| Crystal | Symmetry | System | Functional | Result |
|---|---|---|---|---|
| CaAuIn | Pnma | - | r2SCAN meta-GGA | ρ 8.15 g/cm^3; energy above the lowest-energy combination of other phases -44 meV/atom; cohesion energy 3.40 eV/atom; N(EF) 0.38 per eV per atom |
| NaCaSiO3(OH) | P21 | H vacancy (VH) | r2SCAN with HSE06 band edges | FWHM at room temperature of the luminescence from electron capture by a centre of charge 0 0.81 eV |